We ran PET-MAD-S 1.6 (machine-learned potential) on CdMgS2 (I-42d) and found that its conventional cell volume is 383.0 Å³ and its number of formula units Z is 4.

We ran SevenNet-0 (machine-learned potential) on NbTa2Sb (Ama2, #40) and found that its conventional cell volume (16 atoms) is 298.2 Å³.

We ran DFT (PBE) on ZnCu3O4 (Cmmm, #65) (remark: doubtful) and found that its conventional cell volume is 156.5 Å³, its number of formula units Z is 2 and its volume per atom is 9.784 Å³.

We ran rVV10 on WC-type molybdenum monophosphide and found that its conventional cell volume is 29.78 Å³ and its number of formula units Z is 1.

We ran r²SCAN+U on potassium nonachlorodimolybdate(III) (R3, #146) and found that its conventional cell volume (hexagonal axes) is 1170 Å³ and its number of formula units Z is 3.

When Zr2RuPtAs2 (P21/m) is calculated with DFT (PBEsol), the conventional cell volume is 197.5 Å³ and the number of atoms in the cell is 12.

When Mo4W4V3NbTa4 (Amm2, #38) is calculated with PET-MAD-S 1.6 (machine-learned potential), the conventional cell volume is 513.1 Å³, the number of atoms in the cell is 32 and the volume per atom is 16.03 Å³.

When Tm4CeN5 (I4/m, #87) is calculated with r2SCAN meta-GGA, the conventional cell volume (Z = 2) is 283.2 Å³ and the volume per atom is 14.16 Å³.

We ran HSE06 hybrid DFT on HgWO4 (I41/a) and found that its conventional cell volume is 315.8 Å³, its number of formula units Z is 4 and its volume per atom is 13.16 Å³.

When Au4S (P-43m, #215) is calculated with r²SCAN+rVV10, the conventional cell volume is 98.85 Å³ and the number of formula units Z is 1.

We ran DFT-LDA on SnSr2Te3 (P-3m1, #164) and found that its conventional cell volume is 201.1 Å³, its number of atoms in the cell is 6 and its volume per atom is 33.52 Å³.

When BaLaRh4Si4 (Cmmm) is calculated with r2SCAN meta-GGA, the conventional cell volume is 378.0 Å³ and the number of atoms in the cell is 20.

When Laves phase Bi2Cs (Fd-3m, #227) is calculated with HSEsol, the conventional cell volume (24 atoms) is 889.4 Å³.

We ran DFT (PBEsol) on Mo2CaBaO8 (I-4, #82) and found that its conventional cell volume (24 atoms) is 350.2 Å³.

When HgCuTi2 (P4mm, #99) is calculated with r2SCAN meta-GGA, the conventional cell volume is 263.4 Å³ and the number of atoms in the cell is 16.

We ran r²SCAN+rVV10 on CdBaLi8 (R3m, #160) and found that its conventional cell volume (hexagonal axes) is 761.4 Å³ and its number of atoms in the cell is 30.

We ran DFT (PBEsol) on SnInCu2 (Pmc21, #26) and found that its conventional cell volume (8 atoms) is 139.3 Å³.

When Al2NP (R3m) is calculated with DFT (PBEsol), the conventional cell volume (hexagonal axes, Z = 3) is 179.3 Å³ and the volume per atom is 14.94 Å³.

When SnGeSe4 (P-3m1) is calculated with r²SCAN+D3(BJ), the conventional cell volume is 147.3 Å³, the number of formula units Z is 1 and the volume per atom is 24.55 Å³.

When Pt8CsSi8 (I41/a, #88) is calculated with r2SCAN meta-GGA, the conventional cell volume (68 atoms) is 1302 Å³.

We ran optB88-vdW on VGeAs (I4mm, #107) and found that its conventional cell volume (6 atoms) is 93.72 Å³.

We ran DFT (PBEsol) on PbSn3Ca2Sr2Te8 (C2/m, #12) and found that its conventional cell volume (Z = 2) is 1057 Å³.

When brownmillerite Sr2In2O5 (Ima2) is calculated with HSE06 hybrid DFT, the conventional cell volume (Z = 4) is 559.8 Å³.

We ran DFT (PBEsol) on In2CuAgTeS3 (Cm, #8) and found that its conventional cell volume is 387.2 Å³, its number of atoms in the cell is 16 and its volume per atom is 24.20 Å³.

When KLaSn2O6 (P4/mmm) is calculated with DFT (PBE), the conventional cell volume (Z = 1) is 138.5 Å³.

When Al4NiRu (R-3m, #166) is calculated with DFT (PBE), the conventional cell volume (hexagonal axes) is 291.0 Å³ and the number of atoms in the cell is 18.

We ran PET-OMat-S (machine-learned potential) on Na3I2Br (P-6m2, #187) and found that its conventional cell volume is 196.3 Å³ and its number of formula units Z is 1.

When GeSi2N4 (Cc, #9) is calculated with PET-OMat-S (machine-learned potential), the conventional cell volume (28 atoms) is 290.2 Å³.

We ran PET-MAD-S 1.6 (machine-learned potential) on Ga5In2AlAs8 (I-4m2, #119) and found that its conventional cell volume is 774.2 Å³ and its number of formula units Z is 2.

When La2Hf2O5Se2 (I4/mmm) is calculated with DFT-LDA, the conventional cell volume (Z = 2) is 388.6 Å³.

We ran r2SCAN meta-GGA on Be2GeSiP4 (I-4) and found that its conventional cell volume is 273.1 Å³, its number of atoms in the cell is 16 and its volume per atom is 17.07 Å³.

We ran Stillinger-Weber (force field) on Hg2SSe (R3m) and found that its conventional cell volume (hexagonal axes) is 318.8 Å³ and its number of formula units Z is 3.